[rVV10] tetragonal Ni5AsTe2 (I4/mmm): lowest optical phonon frequency at Γ (imaginary shown as negative) = 68.62 cm-1
[PET-OMAD-S (machine-learned potential)] triclinic CsPOBrCl3 (P1): lowest optical phonon frequency at Γ (imaginary shown as negative) = 36.73 cm-1